Computed values

half-Heusler MgPtSb (F-43m) by r²SCAN -> width of the clear window above the lowest plasmon 0.00 eV, width of the hyperbolic range of photon energy 0.00 eV, chroma C* 36, lightness L* 55, redness a* 36, yellowness b* -4
Sc$_{3}$ON$_{2}$ (Immm) by r²SCAN -> width of the clear window above the lowest plasmon 1.13 eV, width of the hyperbolic range of photon energy 0.00 eV, chroma C* 66, lightness L* 48, redness a* 62, yellowness b* 24
Rb$_{2}$Nb$_{3}$W$_{3}$O$_{14}$F$_{4}$ (Pmm2) by r²SCAN -> width of the clear window above the lowest plasmon 2.02 eV, width of the hyperbolic range of photon energy 0.40 eV, chroma C* 23, lightness L* 42, redness a* 3, yellowness b* 23
rutile tungsten dioxide (P4$_{2}$/mnm) by r²SCAN -> width of the clear window above the lowest plasmon 0.47 eV, width of the hyperbolic range of photon energy 0.87 eV, chroma C* 13, lightness L* 84, redness a* 0.00, yellowness b* 13